Calculations on YScCF2 [P3m1] with r2SCAN meta-GGA yield an energy above hull of 61 meV/atom, a cohesive energy of 6.16 eV/atom and a density of 4.59 g/cm³.
With r2SCAN meta-GGA, we obtain for ZnInF5 [No. 15] a field gradient Vzz (Zn) of 4.27 ×10²¹ V/m², a field gradient's asymmetry (Zn) of 0.17, a quadrupole coupling size (Zn) of 12.6 MHz, a highest NQR line (Zn) of 3.76 MHz, a field gradient Vzz (In) of -11.3 ×10²¹ V/m² and a field gradient's asymmetry (In) of 0.43.
With r2SCAN meta-GGA, we obtain for NpFeRh2 [No. 123] a plasma frequency of 4.54 eV, a rms Fermi velocity of 3.41 ×10⁵ m/s, a resistivity times mean free path of 9.95 ×10⁻¹⁶ Ω m², a lowest plasma frequency of 4.34 eV, a highest plasma frequency of 4.65 eV and a resistivity times mean free path along best axis of 9.52 ×10⁻¹⁶ Ω m².
Calculations on Hf3Pd2Ga4 [C2/m] with r2SCAN meta-GGA yield a plasma frequency of 3.32 eV, a rms Fermi velocity of 3.33 ×10⁵ m/s, a resistivity times mean free path of 16.5 ×10⁻¹⁶ Ω m², a lowest plasma frequency of 2.73 eV, a highest plasma frequency of 4.14 eV and a resistivity times mean free path along best axis of 10.2 ×10⁻¹⁶ Ω m².
With HSE06 hybrid DFT, we obtain for antisite W on the Sr sublattice (W_Sr) in tristrontium tungstate [No. 148] a transition level above valence band (+4/+3) of 2.71 eV, a transition level below conduction band (+4/+3) of 2.02 eV, a transition level above valence band (+3/+2) of 4.31 eV and a transition level below conduction band (+3/+2) of 0.43 eV.
With r2SCAN meta-GGA, we obtain for β-Sr2SiO4 [P21/c] a vibrational free energy (50 K) of 69 meV/atom, a vibrational free energy (100 K) of 67 meV/atom, a vibrational free energy (200 K) of 56 meV/atom, a vibrational free energy (298 K) of 37 meV/atom, a vibrational free energy (600 K) of -56 meV/atom and a vibrational free energy (1000 K) of -234 meV/atom.
With r2SCAN meta-GGA, we obtain for PtSnTe [P213] a shear modulus of 60.9 GPa, a Young's modulus of 153 GPa, a Poisson ratio of 0.26, a density of 10.5 g/cm³, a hydrostatic bulk modulus of 107 GPa and a universal anisotropy index of 0.14.
With MACE-MPA-0 (machine-learned potential), we obtain for CuMg2GaTe4 [I-42m] a bulk modulus of 41 GPa.
With WC, we obtain for Nb5Ru [P4/mmm] a calculated band gap of 0.0 eV.
Calculations on orthorhombic ErVO3 with r2SCAN+U yield a shear modulus of 91 GPa.
With r2SCAN meta-GGA, we obtain for Ra3Re2O9 [No. 166] a calculated band gap with spin-orbit coupling of 0.00 eV.
Calculations on LiNbO3-type MgTiO3 [R3c] (-1.5% uniaxial strain along [0001]) with HSE06+BSE yield a binding energy of the lowest direct exciton of 0.838 eV, an energy of the lowest bright exciton of 4.493 eV and a refractive index at 589 nm with excitons of 2.306. As measured, unstrained MgTiO3 (geikielite (hexagonal), R-3) has a refractive index of 2.19 (mean index).
Calculations on Ba2NaO3 [No. 71] with GGA-PBEsol yield a lowest optical phonon at the zone centre (negative if imaginary) of 34.49 cm⁻¹.
With r2SCAN meta-GGA, we obtain for Y3AuC [No. 62] a resistivity times mean free path along worst axis of 47.3 ×10⁻¹⁶ Ω m².
Calculations on CrSiF6 [No. 2] with r2SCAN+U yield a bulk modulus of 30 GPa.
Calculations on Mg8Cu [No. 139] with r2SCAN meta-GGA yield an interband ε2 (3 eV) of 3.0 and an interband ε2 (5 eV) of 0.80.